Computed values

Na2Ti3Cl8 (C2/m) by r2SCAN+U → average second-order on-site IFC of Na atoms 28 N/m, average second-order on-site IFC of Ti atoms 123 N/m, average second-order on-site IFC of Cl atoms 68 N/m
NiSiTe (No. 29) by r2SCAN → average second-order on-site IFC of Ni atoms 165 N/m, average second-order on-site IFC of Si atoms 123 N/m, average second-order on-site IFC of Te atoms 157 N/m
AgNiF3 (silver nickel fluoride) (No. 63) by r2SCAN+U → average second-order on-site IFC of Ag atoms 57 N/m, average second-order on-site IFC of Ni atoms 233 N/m, average second-order on-site IFC of F atoms 101 N/m
ZnTaNbO6 (zinc tantalum niobium oxide) (No. 18) by r2SCAN → average second-order on-site IFC of Zn atoms 123 N/m, average second-order on-site IFC of Ta atoms 550 N/m, average second-order on-site IFC of Nb atoms 526 N/m, average second-order on-site IFC of O atoms 234 N/m
Ca3YTi4O12 (calcium yttrium titanium oxide) (No. 6) by r2SCAN+U → average second-order on-site IFC of Ca atoms 116 N/m, average second-order on-site IFC of Y atoms 180 N/m, average second-order on-site IFC of Ti atoms 288 N/m, average second-order on-site IFC of O atoms 163 N/m
NdHo3S6 (neodymium holmium sulfide) (No. 11) by r2SCAN → average second-order on-site IFC of Nd atoms 117 N/m, average second-order on-site IFC of Ho atoms 139 N/m, average second-order on-site IFC of S atoms 112 N/m
Al6Ge5 (aluminum germanide) (No. 167) by r2SCAN → average second-order on-site IFC of Al atoms 106 N/m, average second-order on-site IFC of Ge atoms 138 N/m
Pb2(BO3)Br (No. 150) by r2SCAN → average second-order on-site IFC of Pb atoms 123 N/m, average second-order on-site IFC of B atoms 592 N/m, average second-order on-site IFC of O atoms 292 N/m, average second-order on-site IFC of Br atoms 23 N/m
Sr3AlP3 (strontium aluminum phosphide) (No. 62) by r2SCAN+rVV10 → average second-order on-site IFC of Sr atoms 82 N/m, average second-order on-site IFC of Al atoms 129 N/m, average second-order on-site IFC of P atoms 107 N/m
ZnIn2Te2Se2 (No. 1) by r2SCAN+rVV10 → average second-order on-site IFC of Zn atoms 87 N/m, average second-order on-site IFC of In atoms 128 N/m, average second-order on-site IFC of Te atoms 108 N/m, average second-order on-site IFC of Se atoms 112 N/m
MnScAlS4 (manganese scandium aluminum sulfide) (No. 74) by r2SCAN → average second-order on-site IFC of Mn atoms 69 N/m, average second-order on-site IFC of Sc atoms 136 N/m, average second-order on-site IFC of Al atoms 171 N/m, average second-order on-site IFC of S atoms 127 N/m
CsNiBr3 (cesium nickel bromide) (No. 194) by r2SCAN+U+rVV10 → average second-order on-site IFC of Cs atoms 24 N/m, average second-order on-site IFC of Ni atoms 94 N/m, average second-order on-site IFC of Br atoms 61 N/m
Li2CdSiS4 (Pmn21) by r2SCAN → average second-order on-site IFC of Li atoms 49 N/m, average second-order on-site IFC of Cd atoms 91 N/m, average second-order on-site IFC of Si atoms 308 N/m, average second-order on-site IFC of S atoms 148 N/m